Calculated properties

r2SCAN shifted to the HSE06 gap predicts that monoclinic TiMnLa2S6 (space group P21/c, monoclinic) has a calculated onset above band gap of 0.16 eV, an onset of direct absorption at 10 per μm of 1.96 eV, a direct absorption at 589 nm of 18 per μm and an efficiency of an ideal solar cell 0.5 μm thick by direct absorption of 23.1 %.
r2SCAN+rVV10 predicts that monoclinic PuBaLiS3 (space group P21/m, monoclinic) has a volume of 25.4 Å³/atom.